Computed values

With r2SCAN, we obtain for K3BaNb2Mo2O12 [Fdd2] a bulk modulus of 187 GPa. With PBEsol, we obtain for Cr substituting for Ru in FeSi-type RuSi [P213] (1 in 16) a substitution energy E_sub of 0.8 eV.